Simulation summary

Crystal & Symmetry & Functional & Result \\
\hline
CuCrS2 & R-3m & PBEsol & cell volume (hexagonal axes) 211.2 Å³; number of atoms in the cell 12; volume per atom 17.60 Å³ \\
monoclinic PbSHBr & C2/m, no. 12 & r2SCAN+rVV10 & cell volume 374.2 Å³; number of formula units Z 4 \\
half-Heusler GaLiSi & - & PBEsol & cell volume 199.3 Å³; number of atoms in the cell 12; volume per atom 16.60 Å³ \\
rhombohedral CrAlO$_2$ & R$\bar{3}$m, no. 166 & r2SCAN & cell volume (hexagonal axes) 124.4 Å³; number of atoms in the cell 12 \\
orthorhombic Cs$_2$SbF$_5$ & Cmcm, no. 63 & r2SCAN+rVV10 & cell volume (Z = 4) 653.8 Å³; volume per atom 20.43 Å³ \\
Ag5Al4 & I4/mmm & r2SCAN+rVV10 & cell volume (18 atoms) 291.6 Å³; volume per atom 16.20 Å³ \\
ZnRh2O4 & Fd-3m & MACE-MPA-0 (machine-learned potential) & cell volume (56 atoms) 647.0 Å³; volume per atom 11.55 Å³ \\
tetragonal CoTi$_{10}$As$_5$ & I422, no. 97 & r2SCAN & cell volume (Z = 2) 491.8 Å³ \\
Mg5TeSe4 & Immm & vdW-DF-cx & cell volume (20 atoms) 442.0 Å³ \\
hexagonal CuSc$_2$S$_3$Se & P$\bar{6}$m2, no. 187 & LDA & cell volume 140.4 Å³; number of atoms in the cell 7; volume per atom 20.06 Å³ \\
trigonal Rb$_2$SiF$_6$ & P$\bar{3}$m1, no. 164 & HSE06 & cell volume 141.8 Å³; number of formula units Z 1; volume per atom 15.76 Å³ \\
orthorhombic Sr$_3$PSb & Pmmn, no. 59 & PET-MAD-S 1.6+D3(BJ) (machine-learned potential) & cell volume (Z = 2) 336.5 Å³; volume per atom 33.65 Å³ \\